Simulation summary

Ba2Ir2InSn3 intermetallic in Cm was studied in r2SCAN, where its CIE 1976 lightness equals 71, its a* (CIELAB colour) equals 4, its CIELAB b* (+ yellow, − blue) equals 3 and its CIELAB chroma equals 5. Within r2SCAN, a (001) slab of MoAl4 intermetallic in Cm (terminated by Al over Mo and, on the other side, terminated by 2 Al over 2 Al) is found to have an average surface energy of 1.77 J/m^2 and a mean direction-averaged surface stress (tensile positive) of 0.8 N/m.